DFT results

At the HSE06 level, MnSb3(PO4)6 (P1) shows a theoretical E_gap of 3.17 eV.